Compound & Symmetry & Theory & Remark & Formation enthalpy [eV atom⁻¹] \\
\hline
BaAlO₂(O₂) & P1̄ & DFT (r2SCAN) & - & -2.42 \\
Cr2RuPt9 & P4/mmm & DFT (r2SCAN) & - & -0.20 \\
Ba-La-Rh compound Ba₂LaRh₉ & R3̄m & DFT (r2SCAN) & - & -0.23 \\
titanium gallium nitride Ti₄GaN₂ & Cmcm & DFT (r2SCAN) & - & -1.38 \\
Zr₃C₂S & P6₃/mmc & MACE-MPA-0 (machine-learned potential) & - & -1.22 \\
strontium lithium copper phosphide Sr₂LiCuP₂ & Pmm2 & SCAN+rVV10 & doubtful: it includes the strain energy of another functional's geometry & -0.99 \\
Cu₂MgSiS₄ & Pmn2₁ & vdW-DF-cx & - & -0.75 \\
ordered Sn₀.₁₂₅Si₀.₃₇₅Ge₀.₅ & P3m1 & BEEF-vdW & - & 0.10 \\